Ba2YCu2CoO7 in Pmmm by r2SCAN+U → Ba-site V_zz -7.98 ×10²¹ V/m², EFG asymmetry parameter η at the Ba site 0.75, Ba quadrupolar coupling magnitude 45.5 MHz, highest NQR transition frequency for Ba 24.8 MHz, Y-site V_zz -1.75 ×10²¹ V/m², EFG asymmetry parameter η at the Y site 0.76
ScMg2Rh(101) surface in I4/mmm, Sc termination above Rh by r²SCAN → work function 3.25 eV
KHo(CO3)2 in C2/c, Ho and K on each other's sites, charge: 0 by r²SCAN → close anti-site pair energy 2.26 eV
Pb8O5(PO4)2 in C2/m by r2SCAN + SOC → r²SCAN energy gap with spin-orbit interaction 2.37 eV
P-4m2 InGaAs2(112) [zincblende (110)]/I-42d CdSnP2(110) heterointerface, coincidence cell 2 by r2SCAN+rVV10 with HSE06 band edges (remark: not checked against measurements) → valence band step from the substrate to the film 0.46 eV, conduction band step from the substrate to the film -0.18 eV
ThAg2P2 in P-3m1 by r²SCAN → frequency of the highest phonon mode 311 cm^-1, average phonon frequency ⟨ω⟩ 154 cm^-1, Debye characteristic temperature from the first moment of the phonon spectrum 296 K, largest phonon band gap 84 cm^-1, ZPVE 28.7 meV per atom, heat capacity per unit mass at constant volume and 298 K 0.231 J/g·K
ZrMoZn4 in F-43m by r²SCAN → bare Drude plasma energy 2.40 eV, lowest plasmon energy 15.56 eV, opaque-surface solar absorptance α_sol 45 %, luminous transmittance T_lum for a 10 nm thin film 20 %, mean ε2 over 800–2500 nm (interband only, no Drude term) 38
TlGaF6 in R-3 by HSE06 → lowest optical-branch frequency at the BZ center (negative for an imaginary mode) 110.8 cm^-1
ordered CdTe0.5S0.5 in R3m, mobile electrons by HSE06 + SOC → maximum power factor per unit relaxation time (PF/τ) at room temperature 1.4 ×10¹⁰ W/(m K² s), maximum power factor per unit relaxation time (PF/τ) at 600 K 3.9 ×10¹⁰ W/(m K² s), maximum power factor per unit relaxation time (PF/τ) at 900 K 7.2 ×10¹⁰ W/(m K² s)
Cu6TaNbTe8 in P-4m2, at 300 K by r2SCAN+rVV10 → phonon thermal conductivity along the a axis 5.0 W/(m K), b-direction phonon thermal conductivity k_ph 5.0 W/(m K), c-axis phonon thermal conductivity k_ph 5.0 W/(m K)
Hf6RuSi2 in P-62m by r²SCAN → per-atom electron population of the occupied Hf(5d) states 3.0, barycentre of the filled part of the Hf 5d band referenced to the Fermi energy -1.96 eV, per-atom electron population of the occupied Ru(4d) states 7.4, barycentre of the filled part of the Ru 4d band referenced to the Fermi energy -2.90 eV, per-atom electron population of the occupied Si(3p) states 3.0, barycentre of the filled part of the Si 3p band referenced to the Fermi energy -2.96 eV
CsKCd2P2 in P-3m1, (11-20) surface, 8.8 Å film by r²SCAN → surface energy 0.46 J m⁻²
SrPbHgO2Cl2 in Cm by r²SCAN → hull distance 0.0 meV per atom, E_coh per atom 3.67 eV atom⁻¹, density 6.43 g/cm^3, ΔH_f (incl. SOC) -1.720 eV atom⁻¹
ordered LaSe0.5S0.5 in R-3m by r2SCAN+rVV10 → stiffness coefficient c11 131 GPa, stiffness coefficient c12 45.5 GPa, stiffness coefficient c13 64.2 GPa, stiffness coefficient c33 112 GPa, stiffness coefficient c44 64.8 GPa, stiffness coefficient c14 30.8 GPa
MnCr2Se3S in Cm by r²SCAN → phonon free energy at 50 K 34 meV per atom, phonon free energy at 100 K 31 meV per atom, phonon free energy at 200 K 15 meV per atom, phonon free energy at 298 K -13 meV per atom, phonon free energy at 600 K -138 meV per atom, phonon free energy at 1000 K -364 meV per atom
Li3YPt2In2 in R3m by r²SCAN → calculated band gap E_g 0.00 eV